Calculated properties

Compound	Space group	Functional	Unit cell volume (Z = 4) [Å³]
Co2HfSi	Cmcm	r²SCAN	215.5